When CrOCl (Pmmn) is measured, the band gap is 2.8 eV. chromium(III) oxide chloride (Pmmn, orthorhombic) (at the r2SCAN+U+rVV10 geometry) was studied in r2SCAN+U+rVV10 with independent particles and HSE06's gap, where absorption reaches 1 per μm (remark: by direct transitions alone, 0.24 eV above the indirect gap), where its theoretical E$_{g}$,opt equals 3.53 eV.
pyrochlore Sn$_{2}$Ta$_{2}$O$_{7}$ (with r2SCAN cell and atomic positions) was studied in G0W0 and the Bethe-Salpeter equation, for the lowest exciton, which may be dark or indirect (remark: estimated for the indirect exciton, with the direct one at 2.47 eV), where its theoretical E$_{g}$,opt equals 2.33 eV.
Measurements on BiOI (P4/nmm) find a band gap of 1.7 eV (matlockite, approximate value). Within r2SCAN+rVV10 with independent particles and HSE06's gap, where absorption reaches 1 per μm, tetragonal bismuthyl iodide (P4/nmm, tetragonal) (geometry from r2SCAN plus rVV10 nonlocal correlation) (remark: by direct transitions alone, 0.52 eV above the indirect gap) is found to have a theoretical E$_{g}$,opt of 2.86 eV.
Measurements on CsAu (Pm-3m) find an optical gap of 2.6 eV (CsCl type, 298 K). CsCl-type caesium auride (with r2SCAN cell and atomic positions) was studied in r2SCAN with independent particles and HSE06's gap, where absorption reaches 1 per μm (remark: by direct transitions alone, 0.67 eV above the indirect gap), where its theoretical E$_{g}$,opt equals 1.84 eV.
When Ag8GeS6 (Pna21) is measured, the band gap is 1.39 eV (single crystal, photocurrent quantum yield spectra). argyrodite Ag$_{8}$GeS$_{6}$ (with r2SCAN cell and atomic positions) was studied in r2SCAN with independent particles and HSE06's gap, where absorption reaches 1 per μm, where its theoretical E$_{g}$,opt equals 1.69 eV.